Simulation summary

RbBeSnBr₅ (space group C2/c); r²SCAN+rVV10; formation energy: -1.21 eV per atom
cementite (Fe₃C) (space group Pnma); DFT-r2SCAN; absorption of a small sphere in water (400 to 700 nm): 14 μm²/μm³; absorption of a small sphere in water (700 to 1350 nm): 4.2 μm²/μm³
Li2Ta2O3F6 (space group P3121); r²SCAN shifted to the HSE06 gap; refractive index at 589 nm (across c): 1.68; refractive index at 589 nm (along c): 1.60
MgAuAl₂ (space group Cmcm); DFT-r2SCAN; interband ε2 (3 eV): 21; interband ε2 (5 eV): 3.4
MnMoS₄ (space group P-6m2); r²SCAN+rVV10; electron mass (in the ab plane): 1.7 m_e; electron mass (along c): 2.2 m_e
Sr₂(O₂)F₂ (space group C2/m); DFT-r2SCAN; mean on site force constant (Sr): 136 N/m; mean on site force constant (O): 184 N/m; mean on site force constant (F): 68 N/m
C16H28Cl2F6P2Pd (space group P-1); r²SCAN+rVV10; formation energy: -0.40 eV per atom
MoFe₂Si (space group I4/mmm); DFT-PBEsol; density of states within about 0.4 eV of the Fermi level: 0.860 states/eV per atom; spin polarisation near the Fermi level: 66.31 %; highest zone-centre vibration of the computed cell: 328.9 cm⁻¹; largest spin moment on one atom: 0.920 μB
Y₆Te₃Se₂S (space group C2/m); r²SCAN+rVV10; states at Fermi level with spin-orbit coupling: 0.30 per eV per atom
MgIn₂Se₂Te₂ (space group C2); DFT-PBEsol; hole mass (harmonic mean over directions): 0.219 m_e; shear modulus (Hill average): 13.79 GPa; Young's modulus (Hill average): 35.35 GPa; Poisson's ratio (Hill average): 0.282; longitudinal speed of sound in a polycrystal: 2.998 km/s
Mg3Sb2 (space group P-3m1), electrons; r²SCAN + SOC (remark: The undoped crystal's own electrons and holes change the coefficient by 10 μV/K or more up to 10¹⁸ per cm³ at 600 K and up to 10¹⁹ at 900 K, and the second set's often at heavier doping and lower temperature too. Those values hang on the gap, and on giving electrons and holes the same relaxation time. r2SCAN usually makes a gap too narrow. HSE06 gives these bands a gap of 0.48 eV); Seebeck coefficient at 900 K (doping 1e+18 per cm³): -210 μV/K; Seebeck coefficient at 900 K (doping 1e+19 per cm³): -382 μV/K; Seebeck coefficient at 900 K (doping 1e+20 per cm³): -263 μV/K; Seebeck coefficient at 900 K (doping 1e+21 per cm³): -101 μV/K
ZrPtS3Se (space group P3m1), neutral Pt vacancy, 24-atom cell, from the pure elements; r²SCAN+rVV10 (remark: doubtful: it includes the strain energy of another functional's geometry); formation energy: 3.79 eV
SrGaSbO (space group P63mc), at 300 K; DFT-r2SCAN; frequency below which heat is carried (50%): 54 cm-1; frequency below which heat is carried (90%): 107 cm-1
glassy aluminum silicon hafnium oxynitride (Si/(Al+Si+Hf) = 0.32, Hf/(Al+Si+Hf) = 0.19, N/(N+O) = 0.2); r²SCAN+rVV10 (remark: a learned potential made the glass); harmonic heat capacity (500 K): 0.657 J/(g K); harmonic heat capacity (600 K): 0.693 J/(g K)
Sr₃Co(CN)₃ (space group P6₃/m), oxygen substitutional on nitrogen (ON); the study of a defect in HSE06 (with r²SCAN+rVV10's lattice and size correction); defect's acceptor level by HSE06, above the valence-band top: 1.24 eV; defect's deepest level by HSE06, from the nearer band edge: 0.60 eV; dopant donor level below the conduction-band bottom, by HSE06: 0.60 eV
LiTi2O4 (space group C2/m); r²SCAN+U; elastic constant (C11): 259 GPa; elastic constant (C12): 72.5 GPa; elastic constant (C13): 95.9 GPa; elastic constant (C22): 332 GPa; elastic constant (C23): 94.9 GPa; elastic constant (C33): 250 GPa